DFT results

Crystal & Space group & Case & Theory & Remark & Result \\
\hline
Br$_{8}$Pa$_{2}$Rb & No. 2 & - & HSE & - & computed E$_{g}$ 0.79 eV \\
AgCl$_{6}$Re & No. 12 & - & r2SCAN+rVV10 & - & electron effective mass along b 7.1 m_e; m$_{e}$* (17° from [001]) 11 m_e; electron mass in a direction 17° away from the perpendicular to the b–c plane 20 m_e \\
AlPd$_{5}$Sn & No. 123 & - & r²SCAN & - & spectral reflectance R(λ) at 450 nm 60 %; spectral reflectance R(λ) at 550 nm 66 %; spectral reflectance R(λ) at 633 nm 68 %; spectral reflectance R(λ) at 650 nm 67 % \\
CuPt$_{4}$Sn & No. 12 & - & r²SCAN & - & density of states at the Fermi level with spin-orbit coupling 0.44 per eV per atom \\
ordered Hf$_{0.5}$Ti$_{0.5}$Ag & No. 99 & - & r²SCAN & - & computed E$_{g}$ 0.00 eV \\
Au$_{5}$Ir$_{40}$W$_{55}$ metallic glass & - & - & r²SCAN & a learned potential made the glass & specific heat capacity in the harmonic approximation at 500 K 0.131 kJ/(kg K); specific heat capacity in the harmonic approximation at 600 K 0.132 kJ/(kg K) \\
Cs$_{2}$HgSe & No. 225 & - & GGA-PBEsol & - & bulk modulus 16 GPa \\
CuMn$_{3}$N$_{4}$ & No. 139 & - & r²SCAN & - & mass per unit volume 6.50 g/cc; decomposition energy (negative if stable) 172 meV per atom; cohesion energy 4.36 eV atom⁻¹; total DOS at the Fermi energy 0.30 per eV per atom \\
Pb5Ti5O14 & P1 & interstitial H & r2SCAN with HSE06 band edges & further charges may be stable & unpaired electron count at charge +1 0.00; unpaired electron count at charge 0 1 \\
NaPr(SeO4)2 & P-1 & Na vacancy, in equilibrium with the phases into which the crystal would decompose & r2SCAN with HSE06 band edges & further charges may be stable & E$_{form}$ (E$_{F}$ at midgap) 0.65 eV \\
palladium diselenide & No. 166 & - & r2SCAN+rVV10 & - & real relative permittivity (n² − k²) at 633 nm 6.5; imaginary relative permittivity (2nk) at 633 nm 25 \\
HfTiI6 & C2/m & - & r2SCAN+U+rVV10 & - & average Bader charge of Hf 2.02 e; average Bader charge of Ti 1.40 e; average Bader charge of I -0.57 e \\
Br$_{6}$HgIn$_{5}$ & No. 12 & - & r2SCAN+rVV10 & - & effective electron mass m*$_{e}$ (∥ [101]) 0.35 m_e; effective electron mass at 11° to the [10$\bar{1}$] direction 2.4 m_e; electron effective mass along b 2.8 m_e \\
AsMgPd$_{14}$ & No. 38 & - & r²SCAN & - & mean atomic volume 15.0 Å3/atom \\
InGaY2N4 & R3m & +2.4% uniaxial strain along [11-20] & HSE & - & computed smallest direct gap 1.633 eV \\
BaS$_{4}$Zr & No. 15 & in the BaTiS$_{4}$ lattice & HSE & - & mean NN distance 2.373 angstrom; mean distance between the zirconium site and the 6 closest atoms 2.543 angstrom \\